Crystal  Space group  Case  Functional  Surface ionization energy [eV]
CdI2  P-3m1  sheet, 2 layers  TASK  6.82